DFT results

Formula  Space group  Case  Functional  Electronic specific heat coefficient [mJ/(mol K²)]  experiment
monoclinic Mn3FeB3C  Pm  +2.4% isotropic strain within the (001) plane  PBEsol+DMFT  75.800  -
cubic RhPtGe  F-43m  -  PBEsol+DMFT  2.670  -
RhIn4  P4/mmm  (001) surface, 6.0 Å film  PBEsol+DMFT  14.200  -
orthorhombic CoB (cobalt monoboride)  Pnma  -  PBEsol+DMFT  0.612  Sommerfeld coefficient 0.66 mJ/(mol K²)